Crystal & Symmetry & Theory & Cell volume V [Å³] & Number of formula units Z & Volume per atom [Å³] \\
\hline
C$_{10}$H$_{4}$F$_{2}$O$_{2}$S & Pnma, No. 62 & HSE06+D3 & 865.9 & 4 & 11.39 \\